At the LDA level, CuZnO₂ [P-4m2] shows a conventional cell volume (Z = 1) of 44.93 Å³.

At the r2SCAN level, HfSnGe₂O₈ [Pmmm] shows a unit cell volume of 129.8 Å³ and a number of atoms in the cell of 12.

At the PBEsol level, chalcopyrite copper gallium diselenide shows a volume of the conventional unit cell of 344.5 Å³, a number of formula units Z of 4 and a volume per atom of 21.53 Å³.

At the r2SCAN level, Ti₄MoSe₄ [I4/m] shows a conventional cell volume of 323.5 Å³, a number of atoms in the cell of 18 and a volume per atom of 17.97 Å³.

At the r²SCAN+rVV10 level, BaAgBi3 [Pmn21] shows a volume of the unit cell (Z = 2) of 326.2 Å³ and a volume per atom of 32.62 Å³.

According to r2SCAN, HfCu₂Zn₄ [I4/mmm] has a unit cell volume (14 atoms) of 197.3 Å³.

According to PBEsol, SrCuCo₂F₈ [Cmmm] has a unit cell volume of 317.2 Å³ and a number of formula units Z of 2.

At the PBE+D3 level, indium monotelluride [C2/m] (remark: doubtful: it relaxed to a cell whose proportions differ from the given one's by over 8%) shows a unit cell volume of 266.1 Å³ and a number of atoms in the cell of 8.